[HSE06+D3] H4 Mg3 O9 Si2 (P31m), two-dimensional crystal, 1 monolayer: distance between the outermost atomic planes = 5.260 angstrom, lattice parameter a = 5.313 angstrom